FeCoMnNi [Pmmm, No. 47]; vdW-DF-cx (remark: not the ground state); cell volume: 41.68 Å³; number of formula units Z: 1
Ti10PdPt [C2/m, No. 12]; r2SCAN+SOC; unit cell volume: 393.9 Å³; number of formula units Z: 2